First-principles data

According to r2SCAN+D3(BJ), Na2YGaS4 (I-4) (remark: doubtful: it relaxed to a cell whose proportions differ from the given one's by over 8%) has a conventional cell volume (16 atoms) of 397.5 Å³.
At the PBE level, Ti3Co2SiP2 (Cmcm) shows a conventional cell volume of 417.9 Å³ and a number of formula units Z of 4.